Calculations on MgGaGeN3 (space group Cc) with r2SCAN meta-GGA yield a formation energy of -0.7 eV/atom.
With r2SCAN meta-GGA, we obtain for AuNiTi4 (space group #123) a formation energy of -0.3 eV/atom.
Calculations on Ni2HfGeO6 (space group R3) with r2SCAN+U yield a formation energy of -2.2 eV/atom.
With r2SCAN+rVV10, we obtain for As2Ba2Mn2Se6Te6Zn11 (space group #17) a formation energy of -0.8 eV/atom.
With HSE06 hybrid DFT, we obtain for Ge5Si3 (space group #25) a formation energy of 0.0 eV/atom.
With r2SCAN meta-GGA, we obtain for CuHfMnZr (space group #216) a formation energy of 0.0 eV/atom.
With r2SCAN+rVV10, we obtain for PbSe4Sr3 (space group #65) a formation energy of -1.9 eV/atom.
Calculations on Ba2Ga2O5 (space group #74) with vdW-DF2 (remark: doubtful: it includes the strain energy of another functional's geometry) yield a formation energy of -2.4 eV/atom.
With r2SCAN meta-GGA, we obtain for In9La2Mg (space group #123) a formation energy of -0.4 eV/atom.
With r2SCAN meta-GGA, we obtain for Rh3Zn (space group #139) a formation energy of -0.2 eV/atom.
With r2SCAN+D4, we obtain for SSeTa4 (space group #99) a formation energy of -0.6 eV/atom.
With r2SCAN meta-GGA, we obtain for Ag2HgS2Se2Sn (space group #1) a formation energy of -0.3 eV/atom.
Calculations on Cd2Ga2O5 (space group #160) with r2SCAN meta-GGA yield a formation energy of -1.6 eV/atom.
Calculations on CeI4O12 (space group #86) with r2SCAN+rVV10 yield a formation energy of -0.9 eV/atom.
With rVV10, we obtain for SnHfSSe3 (space group P3m1) a formation energy of -0.8 eV/atom.
Calculations on GaGe3Ni2 (space group #20) with r2SCAN meta-GGA yield a formation energy of -0.2 eV/atom.
With GGA-PBEsol, we obtain for Al4Ge2PtSc2 (space group #139) a formation energy of -0.7 eV/atom.
Calculations on CsIr4Si4Y (space group #123) with r2SCAN meta-GGA yield a formation energy of -0.8 eV/atom.
Calculations on ZrAsTe (space group P4/nmm) with optB86b-vdW yield a formation energy of -0.9 eV/atom.
Calculations on MnPo (space group F-43m) with r2SCAN+rVV10 yield a formation energy of -0.2 eV/atom.
Calculations on Ag3La4Sb8 (space group #121) with r2SCAN+rVV10 yield a formation energy of -0.9 eV/atom.
With SOGGA, we obtain for La4AgPdSn8 (space group Cm) (remark: doubtful: it includes the strain energy of another functional's geometry) a formation energy of -0.7 eV/atom.
With r2SCAN meta-GGA, we obtain for BaO6TeZr (space group #149) a formation energy of -2.5 eV/atom.
Calculations on IrNbNi2 (space group #63) with r2SCAN meta-GGA yield a formation energy of -0.4 eV/atom.